Computed values

Crystal & Space group & Method & Remark & Result \\
\hline
rhombohedral HfZrVTe$_6$ & #146 & vdW-DF & another spin order may be lower & net magnetisation per formula unit 1.62 μ_B \\
tetragonal Zr$_3$NbPd$_{12}$ & #123 & DFT (r2SCAN) & - & total magnetic moment 1.29 μB/formula unit \\
BaAuTl3 & I4mm & r²SCAN+rVV10 & - & total magnetic moment 0.00 μB per formula unit \\
trigonal PbAcI & #164 & r²SCAN+rVV10 & - & net magnetic moment 0.00 μB/formula unit \\
Ni3In2Pb & P6/mmm & r²SCAN+rVV10 & - & net magnetic moment 0.00 μB per formula unit \\
orthorhombic MgB$_2$O$_4$ & #20 & DFT (r2SCAN) & - & total spin moment 0.00 μB per formula unit \\
monoclinic CsNiO$_2$ & #12 & r²SCAN+U & the magnetic order is undecided & total magnetic moment per formula unit 1.0 μB \\
tetragonal Ba$_3$Pb$_4$Zr$_2$O$_7$S$_4$ & #139 & DFT (r2SCAN) & - & magnetic moment 0.00 μB per formula unit \\